At the r2SCAN meta-GGA level, Ti₃CoRh₂ (P4/mmm) shows a maximum integrated spin magnetization within an atomic sphere of 1.59 Bohr magnetons.

According to r2SCAN meta-GGA, ErPdCu4 (F-43m) has a C11 of 205 GPa, a C12 of 104 GPa and a C44 of 45.9 GPa.

At the r2SCAN meta-GGA level, TiCoRhAl (F4̄3m) shows a bulk modulus B0 of 191 GPa.

At the r2SCAN meta-GGA level, Cd₃Hg₂Se₂Te₃ (R3m) shows a heat of formation of -0.46 eV/atom.

At the HISS level, the (010) facet of InGa₂Al₂P₅ (Cm) (thickness t = 5.9 Å) shows a valence band maximum below the vacuum level of 6.25 eV.

At the r²SCAN+rVV10 level, IrZn₂Sb (Pnma) shows a cell volume per atom of 17.3 A^3/atom.

According to r²SCAN+rVV10 with HSE06 band edges, Fe(110) on La-ended La2SiO5(010) (X1 oxyorthosilicate structure) has an electron injection barrier of 2.21 eV.

According to r2SCAN meta-GGA, Ti₃CoAl₂C (Fd3̄m) has an unscreened Drude plasma energy of 1.62 eV, a lowest plasmon energy ħω_pl of 18.41 eV, a solar energy absorption of an opaque layer of 46 %, a luminous transmittance of a 10 nm thick film of 27 % and an average interband ε₂ between 800 and 2500 nm of 36.

At the r²SCAN shifted to the HSE06 gap level, Li₈HfO₆ (R3̄) shows a no(589 nm) of 1.75 and a refractive index along the c axis at 589 nm of 1.78.

According to r2SCAN meta-GGA, Sc₂Rh₄GaSn (R3̄m) has a 4p orbital population per Ga atom (occupied states) of 2.3, an occupied Ga 4p band centre relative to EF of -3.78 eV, a 5s orbital population per Sn atom (occupied states) of 1.3, an occupied Sn 5s band centre relative to EF of -8.97 eV, a 5p orbital population per Sn atom (occupied states) of 2.8 and an occupied Sn 5p band centre relative to EF of -4.31 eV.

At the MACE-MPA-0 (machine-learned potential) level, AlGaPBi (Cc) shows a frequency of the lowest Γ-point optical mode (negative values denote imaginary frequencies) of 60.39 cm⁻¹.

At the r²SCAN+SOC level, n-type conduction in SrMgBiF (P4/nmm) (remark: The undoped crystal's own electrons and holes change the coefficient by 10 μV/K or more up to 10¹⁸ per cm³ at 900 K, and the second set's often at heavier doping and lower temperature too. Those values hang on the gap, and on giving electrons and holes the same relaxation time. r2SCAN usually makes a gap too narrow. HSE06 gives these bands a gap of 0.78 eV) shows a max. power factor/τ (Seebeck magnitude ≥ 100 μV/K, T = 300 K) of 3.3 ×10¹⁰ W/(m K² s) and a max. power factor/τ (Seebeck magnitude ≥ 100 μV/K, T = 600 K) of 22 ×10¹⁰ W/(m K² s).

According to HSE06+SOC, n-type conduction in AgBSe₂ (C2/c) has a peak thermoelectric power factor per relaxation time at 300 K of 13 ×10¹⁰ W/(m K² s), a peak thermoelectric power factor per relaxation time at 600 K of 39 ×10¹⁰ W/(m K² s) and a peak thermoelectric power factor per relaxation time at 900 K of 65 ×10¹⁰ W/(m K² s).

According to r2SCAN meta-GGA, Sc₈MgC₅ (C2/m) has a DOS at EF of 0.39 per eV per atom.

At the DFT-LDA level, Ta₅Pd₂ (I4/mmm) (biaxially strained by +2.4% in the (001) plane, cell otherwise fixed) shows a computed electronic band gap of 0.00 eV.

According to r2SCAN meta-GGA, the (010) surface of Fe3Al2B2 (Cmmm) has an E_surf of 1.87 J/m².

At the r2SCAN meta-GGA level, Fe₂NiPt (Pmmm) shows an average atomic basin volume of iron from Bader analysis of 10.5 Å3, an average atomic basin volume of nickel from Bader analysis of 11.8 Å3 and an average atomic basin volume of platinum from Bader analysis of 17.8 Å3.

According to r2SCAN meta-GGA, LaFe₄Al₈ (I4/mmm) has a bulk modulus B0 of 107 GPa.

At the time-dependent r²SCAN level, Re6IrPt (P-6m2) shows an energy of the dominant peak in the electron energy-loss spectrum from time-dependent DFT of 29.6 eV.

According to HSE06 hybrid DFT, Sr₃ZnO₄ (Amm2) (remark: doubtful: two programs disagree under PBEsol) has a ⟨dNN⟩ of 2.204 Å, a unit-cell edge length a of 3.846 Å, a length of lattice vector c of 8.675 Å and an avg. NN distance at the Sr site (4 neighbors) of 2.388 Å.

At the r²SCAN+U level, K₂NaNpF₆ (P2₁/c) shows a main component Vzz of the EFG tensor at K of -1.41 ×10²¹ V/m², a K quadrupolar asymmetry parameter ηQ of 0.39, an absolute value of the nuclear quadrupole coupling constant of potassium of 2.06 MHz, a highest nuclear quadrupole resonance frequency of potassium of 1.06 MHz, a main component Vzz of the EFG tensor at Na of 0.158 ×10²¹ V/m² and a Na quadrupolar asymmetry parameter ηQ of 0.76.

At the WC level, the (110) facet of Hf₂FeIn (P4/mmm) (thickness t = 6.4 Å) (remark: doubtful) shows an electronic DOS in a window of about ±0.2 eV centered on the Fermi energy of 0.979 states/eV per atom.

According to DFT (PBEsol), Al₂GaAs₃ (R3) (remark: doubtful) has a mean high-frequency relative permittivity of 10.61 and a directionally averaged long-wavelength refractive index of 3.257.

At the r2SCAN meta-GGA level, Ru2FeSi (Fm-3m) shows an unscreened Drude plasma energy of 4.64 eV, a lowest plasmon energy ħω_pl of 20.49 eV, a solar energy absorption of an opaque layer of 46 %, a luminous transmittance of a 10 nm thick film of 16 % and an average interband ε₂ between 800 and 2500 nm of 16.

At the PBEsol+DMFT level, Cr₃Al₂B₂ (Cmmm) ((001)-plane biaxial strain: -1%) (remark: not the ground state) shows a maximum long-time d-shell magnetic moment in the paramagnetic phase of 2.445 Bohr magnetons and a largest instantaneous d-shell magnetic moment of 2.929 Bohr magnetons.

At the r²SCAN+D4 level, Hg₂At₃Br (Cm) (remark: doubtful: it includes the strain energy of another functional's geometry) shows an alloy formation enthalpy from the Cmc21 parent compounds HgAt₂ and HgBr₂ of 3.480 meV per atom.

At the r2SCAN meta-GGA level, Ca₃PdIn₃Si₂ (P6̄2m) shows an absolute value of the nuclear quadrupole coupling constant of palladium of 73.6 MHz, a highest nuclear quadrupole resonance frequency of palladium of 22.1 MHz, a main component Vzz of the EFG tensor at In of -8.46 ×10²¹ V/m², an In quadrupolar asymmetry parameter ηQ of 0.23, an absolute value of the nuclear quadrupole coupling constant of indium of 158 MHz and a highest nuclear quadrupole resonance frequency of indium of 26.2 MHz.

According to r2SCAN meta-GGA, Mg₈Pd₂Si (C2/m) has a main component Vzz of the EFG tensor at Si of -1.49 ×10²¹ V/m² and a Si quadrupolar asymmetry parameter ηQ of 0.21.

According to r2SCAN meta-GGA, the (10-10) surface of Mg4Nb2O9 (P-3c1) (ending in Mg2O2 over O) has an E_surf of 1.34 J/m².

At the r2SCAN meta-GGA level, LaRh2PtB (P4/mmm) shows a DOS at EF of 0.13 per eV per atom.

At the r²SCAN with HSE06 band edges level, interstitial H in Sm2CoScO6 (P21/c) (in the growth that favours it most) shows a formation energy in the +1 charge state with the Fermi level at the valence band maximum of -1.01 eV, a formation energy in the 0 charge state with the Fermi level at the valence band maximum of 2.00 eV and a formation energy in the -1 charge state with the Fermi level at the valence band maximum of 6.57 eV.

According to r²SCAN+SOC, CoHf₃S₆ (R3̄) has a m_orb(Co) for M ∥ c of 0.091 Bohr magnetons and an orbital contribution to the Co magnetic moment with spins oriented along the a axis of 0.075 Bohr magnetons.